First-principles data

Crystal; Symmetry; Functional; Result
tetragonal Bi3InPt4Ba2; P-4m2; r2SCAN+rVV10; "intraband plasma frequency 3.73 eV; rms Fermi velocity ⟨v_F²⟩^(1/2) 4.75 ×10⁵ m/s; ρλ 18.5 ×10⁻¹⁶ Ω m²; min. plasma freq. 2.15 eV; largest principal value of ωp 4.30 eV; resistivity–mean free path product along the best axis 14.1 ×10⁻¹⁶ Ω m²"
hexagonal GaFe3Zr3Ge2; P-62m; r2SCAN; "main component Vzz of the EFG tensor at Ga 0.35 ×10²¹ V/m²; η of the EFG at Ga 0.87; magnitude of e²qQ/h at the Ga site 1.45 MHz; highest zero-field quadrupole resonance frequency of the Ga nuclei 0.810 MHz; main component Vzz of the EFG tensor at Ge -1.99 ×10²¹ V/m²; η of the EFG at Ge 0.82"